First-principles data

trigonal TaW3S7Se in P3m1 was studied in PBE+D3(BJ), where its unit cell volume (Z = 1) equals 216.2 Å³. monoclinic gadolinium cesium sodium sulfide (Gd3CsNa2S6) in C2/m was studied in SevenNet-0 (machine-learned potential), where its unit-cell volume equals 636.9 Å³, its number of atoms in the cell equals 24 and its volume per atom equals 26.54 Å³. Within PBEsol, tetragonal strontium silver selenide (SrAg2Se2) in I4/mmm is found to have a unit-cell volume of 225.8 Å³, a number of atoms in the cell of 10 and a volume per atom of 22.58 Å³. hexagonal mercury zinc sulfide (HgZnS2) in P63mc was studied in Stillinger-Weber (force field), where its unit cell volume equals 178.5 Å³ and its number of formula units Z equals 2.